Computed values

Task: estimate the r²SCAN result for Zn2Ge2PAs3 (No. 38).
Answer: volume of the conventional unit cell 705.5 Å³ and number of atoms in the cell 32

Task: estimate the MACE-MPA-0 (machine-learned potential) result for zinc silicon nitride (ZnSiN2) (No. 187).
Answer: conventional cell volume (Z = 1) 41.85 Å³ and volume per atom 10.46 Å³